Calculated properties

At the GGA-PBEsol level, BeZnSeTe [P3m1, trigonal] (biaxial ε_∥ = -1.5%, (0001) plane) shows a ΔE vs. the undeformed cell of 4.614 meV per atom and an average in-plane stress (tensile positive) of -2.181 GPa.
According to GGA-PBEsol, a sheet of MoSSe (+1.5% biaxial strain in its plane) has a ΔE vs. the undeformed cell of 6.002 meV per atom and an avg. in-plane σ_2D (tension > 0) of 2.234 N/m.
According to GFN1-xTB (tight binding), CuAu-ordered In0.5Ga0.5P (biaxial ε_∥ = -1.5%, (001) plane) has a ΔE vs. the undeformed cell of 3.318 meV per atom and an average in-plane stress (tensile positive) of -1.501 GPa.
According to PET-MAD-S 1.6 (machine-learned potential), tetragonal BaCu2S2 (biaxial ε_∥ = +1.5%, (001) plane) has a ΔE vs. the undeformed cell of 3.275 meV per atom and an average in-plane stress (tensile positive) of 1.765 GPa.
According to MEAM (force field), hcp Li [P63/mmc] (-1.5% uniaxial strain along [0001]) has a ΔE vs. the undeformed cell of 0.353 meV per atom and a σ (uniaxial, tension positive) of -0.351 GPa.
At the CHGNet 0.3.0 (machine-learned potential) level, MnFeGe [P63/mmc, hexagonal] ((0001)-plane biaxial strain: +1%, cell clamped out of plane) shows a ΔE vs. the undeformed cell of 3.227 meV per atom and an average in-plane stress (tensile positive) of 3.922 GPa.
At the r²SCAN level, α-beryllium monoxide ((0001)-plane biaxial strain: -1.5%, cell clamped out of plane) shows a ΔE vs. the undeformed cell of 6.250 meV per atom and an average in-plane stress (tensile positive) of -9.303 GPa.
According to MACE-MPA-0 (machine-learned potential), barium metasilicate (BaSiO3) [Amm2, orthorhombic] ((001)-plane biaxial strain: +2%, cell clamped out of plane) has a ΔE vs. the undeformed cell of 8.471 meV per atom and an average in-plane stress (tensile positive) of 4.638 GPa.